compound; space group; theory; magnetic moment [μB/atom]
hexagonal As1 Na1 Sn1; No. 186; GGA-PBE; 0.00